Computed values

| Compound | Space group | Method | Mass that the first step gives off as Zn [%] |
|---|---|---|---|
| Rh-Au-Zn compound Rh3AuZn4 | Pmmm, orthorhombic | r2SCAN meta-GGA | 3.4 |